{"formula": "Cu2HgI5", "sg": "P1", "xc": "r²SCAN+rVV10", "total spin moment [μB per formula unit]": 0.00}
{"formula": "TiCoNi2", "sg": "P4/mmm", "xc": "DFT (LDA)", "total spin moment [μB per formula unit]": 0.16}
{"formula": "SrBiS2F", "sg": "P4/nmm, No. 129", "xc": "HSE06+D3", "total spin moment [μB per formula unit]": 0.00}
{"formula": "Hf15HgC8N8", "sg": "P1, No. 1", "xc": "DFT (r2SCAN)", "total spin moment [μB per formula unit]": 0.00}
{"formula": "MnN2S2", "sg": "P-3m1, No. 164", "xc": "rSCAN", "remark": "another spin order may be lower", "total spin moment [μB per formula unit]": 3.00}
{"formula": "intermetallic Fe2CoAl", "sg": "P4/mmm, No. 123", "xc": "DFT (LDA)", "remark": "another spin order may be lower", "total spin moment [μB per formula unit]": 5.27}
{"formula": "intermetallic PtTl2", "sg": "I4/mcm, No. 140", "xc": "DFT (r2SCAN)", "total spin moment [μB per formula unit]": 0.00}
{"formula": "intermetallic Co3Pt2Al3", "sg": "R-3m, No. 166", "xc": "SCAN+rVV10", "remark": "another spin order may be lower", "total spin moment [μB per formula unit]": 5.60}